Compound; Symmetry; System; Theory; Strain-induced change in total energy [meV per atom]; Shear stress [GPa]
LiAgAlInS4; I-4; +2.25% [001]/[100] shear strain; PET-OMat-S+D3(BJ) (machine-learned potential); 0.869; 0.582